r2SCAN predicts that Zr6Fe2N (P21/c) has a density of states at the Fermi energy of 0.69 per eV per atom.
r2SCAN gives SrLaGe₃ (#63) a density of states at the Fermi energy of 0.47 per eV per atom.
r2SCAN predicts that MgHfPt₆ (#123) has a density of states at the Fermi energy of 0.67 per eV per atom.
r2SCAN predicts that Sc₆TeSe₂S₃ (#12) has a density of states at the Fermi energy of 0.47 per eV per atom.
r2SCAN predicts that Ti₃Fe₄Zn (#123) has a density of states at the Fermi energy of 0.50 per eV per atom.
r2SCAN gives La₆Co₃In (#11) a density of states at the Fermi energy of 0.73 per eV per atom.
r2SCAN predicts that LaRh₃Sb (#63) has a density of states at the Fermi energy of 0.61 per eV per atom.
r2SCAN gives Ca3CuAu6Ge4 (Imm2) a density of states at the Fermi energy of 0.32 per eV per atom.
r2SCAN predicts that Sc2SiSe (R-3m) has a density of states at the Fermi energy of 0.17 per eV per atom.
r2SCAN predicts that Sr₂Mg₁₂Zn₇ (#174) has a density of states at the Fermi energy of 0.41 per eV per atom.
r2SCAN gives La₂RuRh₃P₄ (#115) a density of states at the Fermi energy of 0.42 per eV per atom.
r2SCAN predicts that Sc₃Ru₃Sn₂Si (#189) has a density of states at the Fermi energy of 0.28 per eV per atom.
r2SCAN predicts that Co₄GeB (#62) has a density of states at the Fermi energy of 0.49 per eV per atom.
r2SCAN gives Rh₅AgZn₆ (#71) a density of states at the Fermi energy of 0.38 per eV per atom.
r2SCAN gives Mg3Pt2Ag (P4/mmm) a density of states at the Fermi energy of 0.26 per eV per atom.
r2SCAN predicts that Hf₈Co₂Pt (#12) has a density of states at the Fermi energy of 0.55 per eV per atom.
r2SCAN+rVV10 gives SrYNiTe₃ (#12) a density of states at the Fermi energy of 0.26 per eV per atom.
r2SCAN gives Ag₅Zn₂In₂ (#2) a density of states at the Fermi energy of 0.25 per eV per atom.
r2SCAN gives Mg₆GaSn₅ (#10) a density of states at the Fermi energy of 0.37 per eV per atom.
r2SCAN gives Sc₂NbGe₂ (#127) a density of states at the Fermi energy of 0.34 per eV per atom.
r2SCAN gives V₃Mo₂Cr₂ (#12) a density of states at the Fermi energy of 0.68 per eV per atom.
r2SCAN gives Pd2SnBi (Pbcm) a density of states at the Fermi energy of 0.47 per eV per atom.
r2SCAN predicts that NiRhSn₂ (#58) has a density of states at the Fermi energy of 0.44 per eV per atom.
r2SCAN gives Ba₂Pt₆SnB (#166) a density of states at the Fermi energy of 0.25 per eV per atom.